DFT results

| Compound | Space group | Theory | Result |
|---|---|---|---|
| K$_2$PdC$_2$ | P$\bar{3}$m1, No. 164 | r2SCAN meta-GGA | volume 23.8 Å³/atom |
| C6H8AgN3O2 | P21 | r2SCAN+rVV10 | mean electron effective mass 3.30 m_e |